Calculations on Sc at the Pa position (Sc_Pa) in Li3PaS4 (P2/c, #13) with the study of a defect (r²SCAN, along one configuration coordinate) yield a full width at half-maximum (FWHM) of the defect-related PL band at 300 K of 0.47 eV and a HR factor of the defect of 19.8.